Computed values

r2SCAN meta-GGA gives a dilute Si solute in TaRu7 in P-6m2 (remark: it replaces Ru) an E_sol at the solubility limit of 0.91 eV and a solute relaxation volume of -1.0 Å³ per solute atom.
r2SCAN meta-GGA predicts that Zn at infinite dilution in E-phase NiTiSi (remark: it replaces Si) has an E_sol at the solubility limit of 0.48 eV and a solute relaxation volume of 2.4 Å³ per solute atom.